Computed values

- Cmc21 SrBi2Ta2O9(100) on Fm-3m YN(100): r²SCAN+rVV10 with HSE06 band edges valence band offset E_v(SrBi2Ta2O9) − E_v(YN) -1.81 eV, conduction band offset E_c(SrBi2Ta2O9) − E_c(YN) 0.86 eV
- NaAlW2O8 (C2/c): HSE06 hybrid DFT theoretical energy band gap 6.1 eV
- L10 NbIr, uniaxial strain ε = -1% along [100]: DFT-LDA min. optical phonon freq. at Γ (imag. as negative) 152.1 1/cm
- perovskite CaZrS3 (Pnma): r²SCAN + spin-orbit coupling conductivity-to-relaxation-time ratio (undoped, a direction, 900 K) 0.00072 ×10¹⁸ per Ω m s, intrinsic σ/τ along b at 900 K 0.00086 ×10¹⁸ per Ω m s, undoped electrical conductivity over relaxation time along the c axis at 900 K 0.00059 ×10¹⁸ per Ω m s